Task: estimate the r2SCAN meta-GGA result for NiPd5Si3 (space group I-4m2).
Answer: cell volume 266.6 Å³ and number of formula units Z 2

Task: estimate the PBEsol+D3(BJ) result for RbKMg$_2$Sb$_2$ (space group P4mm).
Answer: cell volume (6 atoms) 180.9 Å³

Q: What does r2SCAN+rVV10 give for stannite Cu2CdGeSe4 (space group I-42m)?
A: The cell volume (Z = 2) is 364.0 Å³.

Task: estimate the MACE-MPA-0+D3(BJ) (machine-learned potential) result for Zn4ScGaO7 (space group P63/mmc).
Answer: cell volume 307.3 Å³ and number of formula units Z 2

Task: estimate the HSEsol result for MoP (space group P63/mmc).
Answer: cell volume 55.51 Å³ and number of formula units Z 2

Task: estimate the DFT (PBEsol) result for CdZnSSe (space group P$\bar{4}$m2).
Answer: cell volume 187.3 Å³, number of atoms in the cell 8 and volume per atom 23.41 Å³

Task: estimate the DFT (PBEsol) result for TiTeO4 (space group Cmmm).
Answer: cell volume (Z = 2) 146.2 Å³

Q: What does r2SCAN meta-GGA give for C15 YNi$_2$?
A: The cell volume (24 atoms) is 361.9 Å³ and the volume per atom is 15.08 Å³.

Q: What does r2SCAN+rVV10 give for K2NiTiSe4 (space group C2/c)?
A: The cell volume (32 atoms) is 904.0 Å³ and the volume per atom is 28.25 Å³.

Q: What does r2SCAN meta-GGA give for Ni$_3$GeS$_4$ (space group Fmm2)?
A: The cell volume is 531.1 Å³ and the number of atoms in the cell is 32.

Q: What does DFT (PBEsol) give for Al2SSeTe (space group Cc, monoclinic)?
A: The cell volume (Z = 4) is 520.0 Å³ and the volume per atom is 26.00 Å³.

Task: estimate the r2SCAN0 result for Li$_3$NiCoMnO$_6$ (space group C2).
Answer: cell volume (Z = 2) 197.0 Å³